Simulation summary

Q: What does r²SCAN give for Ti<sub>2</sub>V<sub>3</sub>B<sub>6</sub> in Cmmm, no. 65?
A: The real part of the relative permittivity at 633 nm is 3.8 and the absorptive part ε<sub>2</sub> of the complex permittivity for 633 nm light is 20.

Q: What does r²SCAN+SOC give for Hg<sub>3</sub>BeS<sub>4</sub> in I-42m, no. 121 (remark: The undoped crystal's own electrons and holes change the coefficient by 10 μV/K or more up to 10¹⁸ per cm³ at 900 K, and the second set's often at heavier doping and lower temperature too. Those values hang on the gap, and on giving electrons and holes the same relaxation time. r2SCAN usually makes a gap too narrow. HSE06 gives these bands a gap of 1.38 eV)?
A: The σ/τ (undoped, 600 K) is 0.0026 ×10¹⁸ per Ω m s and the σ/τ (undoped, 900 K) is 0.064 ×10¹⁸ per Ω m s.

Q: What does r²SCAN+rVV10 with HSE06 band edges give for P4/nmm SmSF(001) on Fd-3m Si(100) (remark: 4f levels left out)?
A: The ΔE<sub>v</sub> (film relative to the substrate) is -1.89 eV and the ΔE<sub>c</sub> (film relative to the substrate) is -0.969 eV.

Q: What does r²SCAN+U give for YCu3CrTc3O12 in R-3?
A: The mass density is 6.52 g/cm3 and the energy relative to the most stable decomposition products is 25 meV/atom.

Task: estimate the r²SCAN result for Ba<sub>2</sub>AuZn<sub>3</sub>In<sub>4</sub> in P-4m2, no. 115.
Answer: mass density 7.26 g/cm3

Task: estimate the r²SCAN result for Ba2AuGa3Al4 in P-4m2.
Answer: bulk resistivity times mean free path along the axis where the product is largest 47.9 ×10⁻¹⁶ Ω m²

Task: estimate the MACE-MPA-0 (machine-learned potential) result for CdSnZn<sub>2</sub>O<sub>4</sub> in P2/m, no. 10.
Answer: volume 13 Å³/atom

Task: estimate the HSE06+SOC result for conduction-band electrons in Zn<sub>4</sub>(P<sub>2</sub>S<sub>6</sub>)<sub>3</sub> in C2/m, no. 12.
Answer: S at carrier concentration 1e+18 cm⁻³ and T = 300 K -624 μV K⁻¹, S at carrier concentration 1e+19 cm⁻³ and T = 300 K -425 μV K⁻¹, S at carrier concentration 1e+20 cm⁻³ and T = 300 K -227 μV K⁻¹ and S at carrier concentration 1e+21 cm⁻³ and T = 300 K -36 μV K⁻¹

Task: estimate the HSE12+SOC result for a film, in (010) orientation, of Mg<sub>3</sub>Ga<sub>2</sub>Al (about 7 Å thick ({001} on the underlying tetragonal axes)).
Answer: electronic DOS in a window of about ±0.2 eV centered on the Fermi energy 0.326 states/eV per atom

Q: What does r²SCAN+rVV10 give for TlBiCuCl6 in C2?
A: The energy offset ΔE to the next same-spin valence band is 0.02 eV.

Q: What does r²SCAN give for Y2PdCuAl4 in Amm2?
A: The magnitude of the Cu quadrupole coupling constant is 13.9 MHz and the position of the highest-frequency peak in the copper NQR spectrum is 7.08 MHz.

Task: estimate the r²SCAN result for MoOF<sub>3</sub> (molybdenum oxytrifluoride) in P2<sub>1</sub>/c, no. 14.
Answer: total magnetic moment per atom 0.0 μB per atom

Task: estimate the r²SCAN result for Cs<sub>2</sub>Sb<sub>3</sub>O(PO<sub>4</sub>)<sub>3</sub> in P-1, no. 2.
Answer: ΔE<sub>hull</sub> 0.0 meV/atom, cohesion energy 4.79 eV/atom, mass density 4.21 g/cm3 and formation energy per atom including spin-orbit coupling -2.110 eV/atom

Task: estimate the r²SCAN result for the (013) surface of Zr2Ni2Cu in Immm (no spin).
Answer: surface energy γ 2.0 J/m2

Task: estimate the r²SCAN+rVV10 result for YNpBr<sub>6</sub> in C2, no. 5.
Answer: ΔE<sub>hull</sub> 47 meV/atom, cohesion energy 4.26 eV/atom, mass density 4.66 g/cm3 and formation energy per atom including spin-orbit coupling -1.962 eV/atom

Q: What does r²SCAN give for MgZr2C in R-3m?
A: The EFG V<sub>zz</sub> (Mg) is -1.84 ×10²¹ V/m², the electric field gradient asymmetry η at the magnesium nucleus is 0.00, the magnitude of the Mg quadrupole coupling constant is 8.86 MHz, the position of the highest-frequency peak in the magnesium NQR spectrum is 2.66 MHz, the EFG V<sub>zz</sub> (Zr) is 6.66 ×10²¹ V/m² and the electric field gradient asymmetry η at the zirconium nucleus is 0.00.